Calculated properties

compound; symmetry; functional; remark; result
trigonal MoS₃SeW; P3m1; HSE06 with spin–orbit coupling; -; "intrinsic Seebeck coefficient at 600 K with DOS scattering -399 μV K⁻¹; intrinsic Seebeck coefficient at 900 K with DOS scattering -294 μV K⁻¹"
Ga2SbP; I-42d; HSE06 with spin–orbit coupling; -; intrinsic Seebeck coefficient at 900 K with DOS scattering 68 μV K⁻¹
MgHg3Te4; I-42m; r²SCAN with spin–orbit coupling; The undoped crystal's own electrons and holes change the coefficient by 10 μV/K or more up to 10¹⁸ per cm³ at 300 K, up to 10¹⁹ at 600 K and up to 10¹⁹ at 900 K, and the second set's often at heavier doping and lower temperature too. Those values, of which some even have their sign reversed, hang on the gap, and on giving electrons and holes the same relaxation time. r2SCAN usually makes a gap too narrow. HSE06 gives these bands a gap of 0.54 eV; "intrinsic Seebeck coefficient at 300 K with DOS scattering -268 μV K⁻¹; intrinsic Seebeck coefficient at 600 K with DOS scattering -128 μV K⁻¹; intrinsic Seebeck coefficient at 900 K with DOS scattering -91 μV K⁻¹"
dzharkenite (FeSe₂); -; r²SCAN with spin–orbit coupling; "The undoped crystal's own electrons and holes change the coefficient by 10 μV/K or more up to 10¹⁸ per cm³ at 300 K, up to 10²⁰ at 600 K and up to 10²¹ at 900 K, and the second set's often at heavier doping and lower temperature too. Those values, of which some even have their sign reversed, hang on the gap, and on giving electrons and holes the same relaxation time. r2SCAN usually makes a gap too narrow. HSE06 gives these bands a gap of 1.55 eV; The holes are so heavy that they may hop rather than move in bands, which the calculation assumes"; "intrinsic Seebeck coefficient at 300 K with DOS scattering -648 μV K⁻¹; intrinsic Seebeck coefficient at 600 K with DOS scattering -273 μV K⁻¹; intrinsic Seebeck coefficient at 900 K with DOS scattering -164 μV K⁻¹"
orthorhombic Ag₂CdS₂Se₂Sn; Fmm2; r²SCAN with spin–orbit coupling; The undoped crystal's own electrons and holes change the coefficient by 10 μV/K or more up to 10¹⁹ per cm³ at 600 K and up to 10²⁰ at 900 K, and the second set's often at heavier doping and lower temperature too. Those values, of which some even have their sign reversed, hang on the gap, and on giving electrons and holes the same relaxation time. r2SCAN usually makes a gap too narrow. HSE06 gives these bands a gap of 0.91 eV; "intrinsic Seebeck coefficient at 300 K with DOS scattering -548 μV K⁻¹; intrinsic Seebeck coefficient at 600 K with DOS scattering -258 μV K⁻¹; intrinsic Seebeck coefficient at 900 K with DOS scattering -165 μV K⁻¹"
tetragonal AgGa₅S₄Se₄; P4̄2m; HSE06 with spin–orbit coupling; -; intrinsic Seebeck coefficient at 900 K with DOS scattering -800 μV K⁻¹
hexagonal AsClHg₃S₄; P6₃mc; r²SCAN with spin–orbit coupling; -; intrinsic Seebeck coefficient at 900 K with DOS scattering -963 μV K⁻¹
orthorhombic CaIn₄Ir; Pmma; HSE06 with spin–orbit coupling; -; "intrinsic Seebeck coefficient at 300 K with DOS scattering -9 μV K⁻¹; intrinsic Seebeck coefficient at 600 K with DOS scattering -17 μV K⁻¹; intrinsic Seebeck coefficient at 900 K with DOS scattering -24 μV K⁻¹"
monoclinic CdCu₂SSe₃Si; Cm; r²SCAN with spin–orbit coupling; The undoped crystal's own electrons and holes change the coefficient by 10 μV/K or more up to 10¹⁸ per cm³ at 900 K, and the second set's often at heavier doping and lower temperature too. Those values hang on the gap, and on giving electrons and holes the same relaxation time. r2SCAN usually makes a gap too narrow. HSE06 gives these bands a gap of 1.64 eV; "intrinsic Seebeck coefficient at 600 K with DOS scattering -729 μV K⁻¹; intrinsic Seebeck coefficient at 900 K with DOS scattering -465 μV K⁻¹"
rhombohedral Bi₂S₃Sb₂; R3̄m; HSE06 with spin–orbit coupling; -; "intrinsic Seebeck coefficient at 300 K with DOS scattering -116 μV K⁻¹; intrinsic Seebeck coefficient at 600 K with DOS scattering -61 μV K⁻¹; intrinsic Seebeck coefficient at 900 K with DOS scattering -39 μV K⁻¹"